Task: estimate the HSE result for NaBa4Al2B8O18Cl3 (space group P4_2nm).
Answer: computed band-gap energy 6.09 eV

Q: What does r²SCAN give for SrRh4As2 (strontium rhodium arsenide) (space group P4_2/mnm)?
A: The ρλ figure of merit along the worst transport axis is 27.7 ×10⁻¹⁶ Ω m².